Simulation summary

We ran DFT-LDA on BaNiGa (P-6m2) and found that its ΔEf is -0.23 eV/atom.
We ran HSE06 hybrid DFT on MgLa2Y (P4mm) (+0.8% (001) biaxial strain) and found that its atomic volume is 33.8 Å³/atom.
We ran r²SCAN+rVV10 on TaRu(101) deposited on Bi2OS2(001) (remark: this method failed a lab check: work of separation) and found that its work of separation is 2.67 J/m^2.
When Cu2Ga2Se3S (C2) is calculated with r2SCAN meta-GGA, the ΔEf is -0.60 eV/atom.
When NaMg2GaS4 (I-42m) is calculated with r²SCAN shifted to the HSE06 gap, the energy at which direct absorption first reaches 1 per micrometre is 4.27 eV, the calculated absorption onset energy minus bandgap is 0.09 eV, the energy at which direct absorption first reaches 10 per micrometre is 5.01 eV, the 589 nm absorption coefficient due to k-conserving transitions is 0.00 per μm and the ideal solar cell efficiency for a 0.5 μm thick absorber with direct absorption only is 0.0 %.
We ran DFT (PBEsol) on α-cristobalite GeO2 (P41212) and found that its mh* (harmonic average over directions) is 2.703 mₑ.
When BAs(111)B with a Rb2SnCl6(111) overlayer is calculated with r²SCAN+rVV10 with HSE06 band edges, the valence band lineup (Rb2SnCl6 measured from BAs) is -3.16 eV and the conduction band lineup (Rb2SnCl6 measured from BAs) is -1.14 eV.
We ran PET-OMat-S (machine-learned potential) on Cr4TiC5 (R-3m) (remark: without LO-TO splitting) and found that its highest Γ-point phonon frequency is 702 cm⁻¹.
When Sr2In2Ga (C2/m) is calculated with r2SCAN meta-GGA, the volume-normalised absorption cross-section of a small spherical particle in water over 400–700 nm is 15 μm²/μm³ and the volume-normalised absorption cross-section of a small spherical particle in water over 700–1350 nm is 4.6 μm²/μm³.
When BaIn2TiF8 (P2/m) is calculated with r²SCAN+U, the energy above the convex hull is 127 meV/atom and the crystal density is 4.27 g/cm3.
When LaPdCuSn2 (P4/nmm) is calculated with r2SCAN meta-GGA, the N(EF) with SOC is 0.41 per eV per atom.
We ran r2SCAN meta-GGA on LaRuP (P2_13) and found that its N(EF) is 0.39 per eV per atom.
In the lab, unstrained In3Te4 (hR7, R-3m) shows a = 4.27, c = 40.9 Å. When In3Te4 (R-3m) (uniaxial [1-100] strain of -1.6%) is calculated with r²SCAN+D3(BJ), the unit-cell edge length a is 4.225 angstrom, the c is 41.44 angstrom, the crystal density is 6.578 g/cm3, the mean nearest-neighbor separation is 2.917 angstrom, the shortest Te–X distance (X in the first shell) is 2.851 angstrom and the maximum distance from Te to its first-shell neighbors is 3.220 angstrom.
When a neutral As-on-Be antisite in NaLiBe2As2 (P-3m1) (54-atom cell) is calculated with r2SCAN meta-GGA, the average outward relaxation of the first-neighbor shell around the defect is 0.202 angstrom and the largest host-atom relaxation distance is 0.321 angstrom.
When Y2AlSi2 (Immm) is calculated with r2SCAN meta-GGA, the average vacancy-set energy is 2.03 eV.
We ran r²SCAN+rVV10 on Cs4Np3VS8 (R-3m) and found that its net magnetization is 0.88 Bohr magnetons per atom.
When BaNiRhP2 (I-4m2) is calculated with r2SCAN meta-GGA, the bulk modulus B is 80 GPa.
We ran r²SCAN+rVV10 on non-crystalline hafnium zirconium barium oxide (Hf0.59Zr0.35Ba0.06O1.94) (remark: a learned potential made the glass) and found that its volumetric mass density is 7.75 g/cm3.
We ran HSE06 hybrid DFT on a H–H defect pair (H(i)–H(i)) in 2H-MoS2 and found that its binding energy for EF = Ev + Eg/2 (positive if bound) is 1.73 eV, its binding energy for n-type limit, EF = Ec (positive if bound) is 1.69 eV and its binding energy for neutral defects (positive if bound) is 2.18 eV.
When ordered Mg0.5Hg0.5Se (I-42d) is calculated with r²SCAN+rVV10 and r²SCAN (remark: signs depend on the cell's orientation), the piezo coefficient d14 is 13.1 pC/N and the piezo coefficient d36 is 13.3 pC/N.
We ran HSE06 hybrid DFT on Pb3MgSe4 (R-3m) and found that its calculated Eg is 0.67 eV.
When Eu on Ag's site in AgPO3 (P21/c) (in the growth that favours it most) is calculated with r²SCAN with HSE06 band edges (remark: further charges may be stable), the formation energy (charge +2, Fermi level at VBM) is -0.48 eV, the formation energy (charge +1, Fermi level at VBM) is 0.76 eV and the formation energy (charge 0, Fermi level at VBM) is 4.41 eV.
We ran HSE06+SOC on hole carriers in LaF3 (P6_3/mmc) and found that its Seebeck coefficient α for a doping density of 1e+18/cm³ at 900 K is 764 μV/K, its Seebeck coefficient α for a doping density of 1e+19/cm³ at 900 K is 566 μV/K, its Seebeck coefficient α for a doping density of 1e+20/cm³ at 900 K is 369 μV/K and its Seebeck coefficient α for a doping density of 1e+21/cm³ at 900 K is 184 μV/K.
We ran r²SCAN+rVV10 on Ag2Br2Cl (C2/m) and found that its C44 is 10.7 GPa, its C55 is 11.3 GPa, its C66 is 6.8 GPa, its C15 is 3.6 GPa, its C25 is 3.2 GPa and its C35 is 11.5 GPa.
When Li6NiBr8 (Fm-3m) is calculated with r²SCAN+U, the lithium electric field gradient (Vzz) is 0.00 ×10²¹ V/m², the nickel electric field gradient (Vzz) is -0.024 ×10²¹ V/m², the asymmetry parameter of the electric field gradient at Ni is 0.00, the magnitude of CQ(Ni) is 0.094 MHz and the highest ν_NQR(Ni) is 0.047 MHz.
When Ta3Fe2Ru (P4/mmm) is calculated with r2SCAN meta-GGA, the rigidity modulus is 87.6 GPa, the Young's modulus E is 233 GPa, the ν is 0.33, the crystal density is 14.1 g/cm3, the B is 232 GPa and the elastic anisotropy (universal index) is 0.08.
We ran r2SCAN meta-GGA on Fe2VGe (Fm-3m) and found that its bulk modulus B is 182 GPa.
We ran r2SCAN meta-GGA on a (001)-oriented surface of Fe6GaSi (P4/mmm) (terminated by FeGa over 2 Fe) and found that its work function φ is 3.81 eV.
We ran HSE06+SOC on negative charge carriers (e⁻) in cubic RuSe2 and found that its maximum S²σ/τ at 300 K is 2.4 ×10¹⁰ W/(m K² s), its maximum S²σ/τ at 600 K is 6.5 ×10¹⁰ W/(m K² s) and its maximum S²σ/τ at 900 K is 11 ×10¹⁰ W/(m K² s).
When Ag2MnO2(PO4) (C2/m) is calculated with r²SCAN+U, the ρλ product along the least favorable axis is 465 ×10⁻¹⁶ Ω m² and the degree of spin polarization of the current is 100 %.
When Hf3ScAs2 (P-4m2) is calculated with MS-B86bl, the calculated Eg is 0.00 eV.
When La2Ir2Si (C2/c) is calculated with r2SCAN meta-GGA, the lanthanum electric field gradient (Vzz) is -16.7 ×10²¹ V/m², the asymmetry parameter of the electric field gradient at La is 0.90, the magnitude of CQ(La) is 83.2 MHz, the highest ν_NQR(La) is 16.3 MHz, the silicon electric field gradient (Vzz) is -2.04 ×10²¹ V/m² and the asymmetry parameter of the electric field gradient at Si is 0.43.